Simulation summary

* Mn6ZnGeN2 in Pmmn: r2SCAN cell volume 248.0 Å³, number of atoms in the cell 20
* Sc3Ir2In3 in P-62m: LDA cell volume 150.1 Å³, number of formula units Z 1
* BaPtAl in P-6m2: r2SCAN cell volume (Z = 1) 82.53 Å³
* calcite-type InBO3 in R-3c: AM05 cell volume (hexagonal axes) 320.3 Å³, number of atoms in the cell 30
* Ta2CrAg in P4/mmm: r2SCAN cell volume 65.08 Å³, number of formula units Z 1
* LaZnPN in R3m: HSE06 cell volume (hexagonal axes) 240.5 Å³, number of formula units Z 3
* AuB6N4 in P-3: r2SCAN cell volume 669.2 Å³, number of atoms in the cell 66
* Ga2AsCl in Pmn21: PET-OMat-S (machine-learned potential) (remark: doubtful: the cell's symmetry or starting geometry may have kept it from a lower structure) cell volume 180.6 Å³, number of atoms in the cell 8
* Ga2AsN in P-4m2: r2SCAN+D4 cell volume (Z = 1) 65.22 Å³
* ZnSiAs2 in R3m: MS-PBEl cell volume (hexagonal axes, Z = 3) 264.5 Å³
* CsLiSe in P4/nmm: r2SCAN cell volume (Z = 2) 174.6 Å³
* Y2Mo2O7 in I41/a: r2SCAN+U cell volume (Z = 4) 546.0 Å³, volume per atom 12.41 Å³
* BaNiP in P2_1/c: r2SCAN cell volume 269.8 Å³, number of atoms in the cell 12
* LiZnPS4 in I-4: LDA cell volume (14 atoms) 278.8 Å³
* SrCaNI in P-3m1: HSE06 cell volume 198.7 Å³, number of formula units Z 2, volume per atom 24.84 Å³
* CaSi23 in Pm-3n: r2SCAN cell volume 1057 Å³, number of atoms in the cell 48, volume per atom 22.03 Å³